DFT results

When Sn3Pb6Si5 (space group R3m) is calculated with r2SCAN, the unit cell volume (hexagonal axes) is 1335 Å³ and the number of formula units Z is 3.
We ran PET-MAD-S 1.6 (machine-learned potential) on PbSb2O6-type calcium metaantimonate (space group P-31m, trigonal) and found that its unit cell volume is 121.0 Å³, its number of formula units Z is 1 and its volume per atom is 13.44 Å³.
When Ta6W5Hg2 (space group I4/mmm, tetragonal) is calculated with r2SCAN, the unit cell volume (26 atoms) is 459.9 Å³.
When ZrTaAlC (space group P63mc, hexagonal) is calculated with SCAN+rVV10, the cell volume is 123.6 Å³, the number of formula units Z is 2 and the volume per atom is 15.45 Å³.
We ran PBEsol on CdI2-type platinum diselenide and found that its volume of the conventional unit cell (3 atoms) is 59.41 Å³ and its volume per atom is 19.80 Å³.
When CuPt-ordered In2PAs (space group R3m, rhombohedral) is calculated with PBEsol, the unit cell volume (hexagonal axes, 12 atoms) is 321.5 Å³ and the volume per atom is 26.79 Å³.
We ran PET-MAD-S 1.6 (machine-learned potential) on barium magnesium fluoride (space group Pmn21, orthorhombic) (remark: doubtful: it relaxed to a cell whose proportions differ from the given one's by over 8%) and found that its volume of the conventional unit cell (Z = 2) is 171.2 Å³.
When α-cesium chloride is calculated with revPBE, the unit cell volume (Z = 1) is 82.10 Å³.